Simulation summary

Within DFT (PBE), HfCo2PdSi4 (Pm) is found to have a cell volume V of 112.0 Å³, a number of formula units Z of 1 and a volume per atom of 14.00 Å³. Within r²SCANh, Cs2NaMoF6 (Fm-3m) is found to have a unit cell volume of 686.4 Å³ and a number of atoms in the cell of 40. Ba3Bi2O8 (R-3m) was studied in r2SCAN meta-GGA, where its unit-cell volume (hexagonal axes, Z = 3) equals 724.6 Å³. Within HSE06 hybrid DFT, AgCdGaTe3 (C222_1) is found to have a volume of the unit cell of 775.9 Å³ and a number of formula units Z of 4.